Compound & Symmetry & Method & Result \\
\hline
rhombohedral Y$_{2}$PbTiO$_{6}$ & No. 155 & optB88-vdW & conventional cell volume (hexagonal axes, 30 atoms) 452.9 Å³ \\
wurtzite boron monophosphide & No. 186 & PBEsol & conventional cell volume 46.10 Å³; number of atoms in the cell 4 \\
orthorhombic ScZr$_{2}$In$_{3}$ & No. 65 & PET-OMat-S (machine-learned potential) & conventional cell volume (Z = 2) 267.2 Å³; volume per atom 22.27 Å³ \\
tetragonal V$_{8}$Se$_{3}$S & No. 107 & vdW-DF3-opt1 & conventional cell volume 364.8 Å³; number of formula units Z 2 \\
orthorhombic LiFeF$_{4}$ & No. 65 & PBEsol & conventional cell volume 131.0 Å³; number of atoms in the cell 12; volume per atom 10.91 Å³ \\
orthorhombic Nd$_{2}$NiO$_{4}$ & No. 69 & MACE-MPA-0 (machine-learned potential) & conventional cell volume 364.8 Å³; number of formula units Z 4 \\
CuAl2PSe2 & I-4m2 & vdW-DF2 & conventional cell volume 286.3 Å³; number of atoms in the cell 12 \\
Co2TmGe2 & I4/mmm & PBEsol & conventional cell volume (Z = 2) 149.3 Å³ \\
rhombohedral Au$_{4}$Co$_{3}$IrTe$_{8}$ & No. 166 & r2SCAN & conventional cell volume (hexagonal axes, 48 atoms) 1212 Å³ \\
orthorhombic Ru$_{2}$Ni$_{3}$Al$_{3}$Si$_{2}$ & No. 38 & MACE-MPA-0 (machine-learned potential) & conventional cell volume (Z = 2) 244.7 Å³ \\
tetragonal Hf$_{2}$Cu$_{2}$In & No. 136 & r²SCAN+rVV10 & conventional cell volume 341.8 Å³; number of atoms in the cell 20 \\
Pd2Pt6In & Imm2 & r2SCAN & conventional cell volume (18 atoms) 280.0 Å³ \\
monoclinic Ba$_{5}$BiSbO$_{2}$ & No. 8 & HSE06 & conventional cell volume (Z = 2) 623.3 Å³ \\
PtTa2S4Se2 & C2/m & rVV10 & conventional cell volume 377.8 Å³; number of atoms in the cell 18 \\
hexagonal Ba$_{2}$CuAgSb$_{2}$ & No. 187 & r²SCAN+rVV10 & conventional cell volume (Z = 1) 180.3 Å³; volume per atom 30.05 Å³ \\
Sc8Sb7Te & Fm-3m & r²SCAN+rVV10 & conventional cell volume 1609 Å³; number of atoms in the cell 64 \\
tetragonal MgNbRu$_{2}$ & No. 123 & r2SCAN & conventional cell volume (4 atoms) 61.44 Å³; volume per atom 15.36 Å³ \\
HfTe2 & P63/mmc & LDA & conventional cell volume 170.3 Å³; number of formula units Z 2 \\
orthorhombic Ta$_{4}$RhC$_{2}$ & No. 63 & r2SCAN & conventional cell volume (28 atoms) 385.8 Å³ \\
rhombohedral Ti$_{2}$CGe & No. 160 & SevenNet-0 (machine-learned potential) & conventional cell volume (hexagonal axes) 162.5 Å³; number of formula units Z 3 \\
hexagonal SiIn & No. 186 & PET-MAD-S 1.6 (machine-learned potential) & conventional cell volume 107.3 Å³; number of formula units Z 2; volume per atom 26.81 Å³ \\
YInSc5N7 & Cm & PBE & conventional cell volume 343.4 Å³; number of formula units Z 2 \\
hexagonal SrAu$_{2}$ & No. 191 & PET-OMAD-S (machine-learned potential) & conventional cell volume 73.40 Å³; number of atoms in the cell 3; volume per atom 24.47 Å³ \\
double perovskite LiBa2ReO6 & Fm-3m & MACE-MPA-0 (machine-learned potential) & conventional cell volume 559.0 Å³; number of atoms in the cell 40 \\